DFT results

CuAl (001) [C2/m] on top of TaN (100) [Fm-3m]
functional: r²SCAN+rVV10
interfacial work of separation: 1.95 J m⁻²
shortest nearest-neighbor distance across the interface: 2.00 Å
Φ(CuAl) − Φ(TaN): 0.98 eV

SrHg (110) [Pm-3m] on top of CoPt (001) [P4/mmm]
functional: r²SCAN+rVV10
interfacial work of separation: 2.80 J m⁻²
shortest nearest-neighbor distance across the interface: 2.78 Å
Φ(SrHg) − Φ(CoPt): -2.25 eV

Ibam SiS2(100) on C2/c Y2SiO5(11-1)
functional: r²SCAN+rVV10
interfacial work of separation: 0.42 J m⁻²
shortest nearest-neighbor distance across the interface: 1.63 Å
interface dipole potential: 1.03 eV

La2O3 (110) [Ia-3] on top of CaP (10-10) [P-62m]
functional: r²SCAN+rVV10
interfacial work of separation: 1.37 J m⁻²
shortest nearest-neighbor distance across the interface: 2.16 Å
interface dipole potential: -1.02 eV